r2SCAN+rVV10 run on K2UNp2Se6 (C2/m) finished: magnitude of the spin contribution to the uranium magnetic moment in the presence of SOC = 1.92 μB, magnitude of the spin contribution to the neptunium magnetic moment in the presence of SOC = 3.51 μB
r²SCAN run on FeRh2Ir (Cmmm) finished: magnitude of the spin contribution to the iron magnetic moment in the presence of SOC = 3.32 μB
r²SCAN run on Ca3Ni2Pt7 (R-3m) finished: magnitude of the spin contribution to the nickel magnetic moment in the presence of SOC = 0.57 μB
r²SCAN run on Pu2Ir3Si (R-3m) finished: magnitude of the spin contribution to the plutonium magnetic moment in the presence of SOC = 4.12 μB